Computed values

Within SevenNet-0 (machine-learned potential), SrMg4InPd2 (Immm) is found to have a G_VRH of 15.97 GPa, a Hill-averaged Young's modulus of 42.66 GPa, a maximum zone-centre vibrational frequency of the computational cell of 261.3 cm^-1, a ν_H of 0.336, an isotropic aggregate V_P of 3.747 km/s and a polycrystalline shear wave velocity of 1.862 km/s.
Sn₂CuAg₂Pt (No. 71) was studied in SevenNet-l3i5 (machine-learned potential), where its G_VRH equals 11.29 GPa, its Hill-averaged Young's modulus equals 32.27 GPa, its ν_H equals 0.430, its isotropic aggregate V_P equals 2.999 km/s, its polycrystalline shear wave velocity equals 1.053 km/s and its elastic-constant Debye temperature T_D equals 132.7 K.
Within r²SCAN+rVV10, Pb₃SnO₆ (No. 146) is found to have a G_VRH of 26.30 GPa, a Hill-averaged Young's modulus of 67.77 GPa, a second-order elastic constant C11 of 156.3 GPa, a second-order elastic constant C12 of 77.38 GPa and a second-order elastic constant C13 of 39.78 GPa.
Within GGA-PBEsol, CdAg₂SiS₄ (No. 121) is found to have a G_VRH of 18.32 GPa, a Hill-averaged Young's modulus of 50.48 GPa, a second-order elastic constant C11 of 84.95 GPa, a second-order elastic constant C12 of 61.90 GPa and a second-order elastic constant C13 of 60.40 GPa.